DFT results

Compound  Space group  Method  Result
tetragonal TiFeAl5  No. 123  r²SCAN  shortest Fe–Al bond length 2.42 angstrom; shortest Al–Al bond length 2.64 angstrom; shortest Ti–Al bond length 2.82 angstrom
hexagonal RbK4CuAs2  No. 194  r2SCAN+rVV10  shortest Cu–As bond length 2.31 angstrom; shortest K–As bond length 3.27 angstrom; shortest Rb–Cu bond length 3.31 angstrom
monoclinic SrIrVO6  No. 5  r²SCAN  shortest V–O bond length 1.75 angstrom; shortest Ir–O bond length 1.86 angstrom; shortest Sr–O bond length 2.48 angstrom
Sc5Re24  I-43m  r²SCAN  shortest Re–Re bond length 2.53 angstrom; shortest Sc–Re bond length 2.77 angstrom
monoclinic C6H4N2O10Zn  No. 15  r2SCAN+rVV10  shortest O–H bond length 0.97 angstrom; shortest O–N bond length 1.23 angstrom; shortest C–O bond length 1.24 angstrom; shortest C–C bond length 1.41 angstrom; shortest Zn–O bond length 2.04 angstrom
orthorhombic HfNb3  No. 71  r²SCAN  shortest Nb–Nb bond length 2.76 angstrom; shortest Hf–Nb bond length 2.95 angstrom
monoclinic Ag6Cl5F  No. 12  r²SCAN  shortest Ag–F bond length 2.52 angstrom; shortest Ag–Cl bond length 2.70 angstrom
cubic Hf3Rh4Al8  No. 225  r²SCAN  shortest Rh–Al bond length 2.51 angstrom; shortest Hf–Rh bond length 2.56 angstrom
hexagonal Y3IrAu2Zn3  No. 189  r²SCAN  shortest Ir–Zn bond length 2.63 angstrom; shortest Au–Zn bond length 2.83 angstrom; shortest Y–Ir bond length 2.86 angstrom
monoclinic Ca2ZnGa3  No. 8  r²SCAN  shortest Zn–Ga bond length 2.57 angstrom; shortest Ga–Ga bond length 2.62 angstrom; shortest Ca–Ga bond length 3.06 angstrom
orthorhombic YNi2In4  No. 62  r²SCAN  shortest Ni–In bond length 2.60 angstrom; shortest Y–In bond length 3.12 angstrom
triclinic V9Sb7O32  No. 2  r2SCAN+U  shortest V–O bond length 1.88 angstrom; shortest Sb–O bond length 1.94 angstrom